First-principles data

r²SCAN run on Sn3C6Si (#160) finished: conventional cell volume (hexagonal axes) = 394.4 Å³, number of formula units Z = 3, volume per atom = 13.15 Å³
SevenNet-0 (machine-learned potential) run on SrRu2HfO6 (#225) finished: conventional cell volume = 484.8 Å³, number of formula units Z = 4, volume per atom = 12.12 Å³
PET-OMat-S (machine-learned potential) run on ScYN2 (Pmmn) finished: conventional cell volume (Z = 2) = 105.2 Å³
r²SCAN run on Sr2Ag (#139) finished: conventional cell volume (6 atoms) = 226.1 Å³